{"compound": "Al₃Au₂PtZr₂Hf", "space_group": "Amm2", "method": "DFT-r2SCAN", "energy above hull (E_hull) [meV per atom]": 0.0, "cohesion energy [eV atom⁻¹]": 5.43, "DOS at the Fermi level [per eV per atom]": 0.31, "bare Sommerfeld coefficient [mJ/(mol K²)]": 6.57, "calculated density [g/cm³]": 10.51, "formation energy per atom including spin-orbit coupling [eV atom⁻¹]": -0.907}
{"compound": "Al₂Rh₃Sc", "space_group": "P4/mmm", "method": "DFT-r2SCAN", "energy above hull (E_hull) [meV per atom]": 52, "cohesion energy [eV atom⁻¹]": 5.70, "DOS at the Fermi level [per eV per atom]": 0.27, "bare Sommerfeld coefficient [mJ/(mol K²)]": 3.78, "calculated density [g/cm³]": 7.90}
{"compound": "Ga₅Rh₂Sc₅", "space_group": "Immm", "method": "DFT-r2SCAN", "energy above hull (E_hull) [meV per atom]": 35, "cohesion energy [eV atom⁻¹]": 4.57, "DOS at the Fermi level [per eV per atom]": 0.72, "bare Sommerfeld coefficient [mJ/(mol K²)]": 20.3, "calculated density [g/cm³]": 6.00}
{"compound": "ordered VTiS₂.₅Se₁.₅", "space_group": "Pm", "system": "constrained to the V₂Sn₂S₅Se₃ lattice", "method": "PBEsol+DMFT", "Sommerfeld coefficient [mJ/(mol K²)]": 38.322}